DFT results

Formula	Symmetry	Functional	Result
HfMn2Pd9	P4/mmm, no. 123	DFT (r2SCAN)	largest sphere-integrated spin magnetisation 4.17 Bohr magnetons
Ti4Pd2In5	P2/m, no. 10	DFT (r2SCAN)	largest sphere-integrated spin magnetisation 0.68 Bohr magnetons
Tl2CuHgBr6	C2/m, no. 12	r2SCAN+U+rVV10	largest sphere-integrated spin magnetisation 0.44 Bohr magnetons
MgInMoO4	Imma, no. 74	r2SCAN+U	largest sphere-integrated spin magnetisation 1.78 Bohr magnetons; E(best non-AM order) − E(best AM order) -0.6 meV per magnetic atom
InRuSbO6	P42nm, no. 102	DFT (r2SCAN)	largest sphere-integrated spin magnetisation 1.15 Bohr magnetons; E(best non-AM order) − E(best AM order) -5.9 meV per magnetic atom
olivine-type Mn2SiSe4	-	DFT (r2SCAN)	largest sphere-integrated spin magnetisation 4.41 Bohr magnetons; avg. spin splitting (VBM − 1 eV to VBM) 0.015 eV; average spin splitting in the lowest 1 eV of unoccupied states 0.015 eV; E(best non-AM order) − E(best AM order) 4.5 meV per magnetic atom
lithium nitridoferrate(II)	P-1, no. 2	DFT (r2SCAN)	largest sphere-integrated spin magnetisation 2.30 Bohr magnetons
MnPtO4	P21/c, no. 14	r2SCAN+U	largest sphere-integrated spin magnetisation 2.57 Bohr magnetons; avg. spin splitting (VBM − 1 eV to VBM) 0.070 eV; average spin splitting in the lowest 1 eV of unoccupied states 0.10 eV; E(best non-AM order) − E(best AM order) 2.0 meV per magnetic atom
Pb2HgNpO8	Cmmm	DFT (r2SCAN)	largest sphere-integrated spin magnetisation 1.00 Bohr magnetons
Fe2Ge3O8	C2/m, no. 12	r2SCAN+U	largest sphere-integrated spin magnetisation 3.37 Bohr magnetons
NaPbCu2Br6	C2/c, no. 15	r2SCAN+U+rVV10	largest sphere-integrated spin magnetisation 0.27 Bohr magnetons; E(best non-AM order) − E(best AM order) -49 meV per magnetic atom
Li4Ca3Mn2N6	C2/m, no. 12	DFT (r2SCAN)	largest sphere-integrated spin magnetisation 1.50 Bohr magnetons